DFT results

Mn5Si3-type Zr$_5$Si$_3$ was studied in DFT-LDA, where its unit cell volume equals 294.2 Å³ and its number of atoms in the cell equals 16.
Within optB88-vdW, In2NbS2 (space group R3m) is found to have a cell volume V (hexagonal axes, Z = 3) of 340.8 Å³.